Calculated properties

When Cu2RuWO6 (P-1) is calculated with DFT-r2SCAN, the largest atomic moment is 0.33 μB, the magnetisation is 0.10 T, the size of the spin polarisation at Fermi level is 100 % and the lead of parallel spins over the best other order is 11 meV per magnetic atom.

We ran DFT-r2SCAN on Mn7C (Cmcm) (remark: the magnetic order is undecided) and found that its largest atomic moment is 4.09 μB, its magnetisation is 0.35 T, its size of the spin polarisation at Fermi level is 13 % and its lead of parallel spins over the best other order is -212 meV per magnetic atom.

When Sr2LaTi3H3O6 (#194) is calculated with DFT-r2SCAN, the largest atomic moment is 0.50 μB, the magnetisation is 0.00 T, the size of the spin polarisation at Fermi level is 0.00 % and the lead of parallel spins over the best other order is -10 meV per magnetic atom.

When KBaMn4Cu2As5 (#107) is calculated with DFT-r2SCAN, the largest atomic moment is 3.93 μB, the magnetisation is 0.00 T, the size of the spin polarisation at Fermi level is 0.00 % and the lead of parallel spins over the best other order is -353 meV per magnetic atom.

When NbFeB2 (Pnma) is calculated with DFT-r2SCAN, the largest atomic moment is 2.15 μB, the magnetisation is 0.00 T, the size of the spin polarisation at Fermi level is 0.00 % and the lead of parallel spins over the best other order is -103 meV per magnetic atom.

We ran DFT-r2SCAN on Zr3Ti2NbO (#227) and found that its largest atomic moment is 0.05 μB, its magnetisation is 0.03 T and its size of the spin polarisation at Fermi level is 14 %.

When MnOs3 (P63/mmc) is calculated with DFT-r2SCAN, the largest atomic moment is 2.61 μB, the magnetisation is 0.24 T, the size of the spin polarisation at Fermi level is 41 % and the lead of parallel spins over the best other order is 27.8 meV per magnetic atom.

When Fe4Co8Ga3Ge (#221) is calculated with DFT-r2SCAN, the largest atomic moment is 2.99 μB, the magnetisation is 1.35 T, the size of the spin polarisation at Fermi level is 46 % and the lead of parallel spins over the best other order is 123 meV per magnetic atom.

When V4O7F5 (#1) is calculated with r2SCAN+U, the largest atomic moment is 0.63 μB, the magnetisation is 0.00 T and the lead of parallel spins over the best other order is -18 meV per magnetic atom.

We ran DFT-r2SCAN on V7MnGa4N4 (#186) and found that its largest atomic moment is 3.14 μB, its magnetisation is 0.16 T, its size of the spin polarisation at Fermi level is 42 % and its lead of parallel spins over the best other order is 22.3 meV per magnetic atom.

When Mn3Co2Ge3 (#193) is calculated with DFT-r2SCAN, the largest atomic moment is 3.45 μB, the magnetisation is 1.22 T, the size of the spin polarisation at Fermi level is 19 % and the lead of parallel spins over the best other order is 65 meV per magnetic atom.

When BaTcO3 (P63/mmc) is calculated with DFT-HSE06, the largest atomic moment is 1.54 μB and the magnetisation is 0.00 T.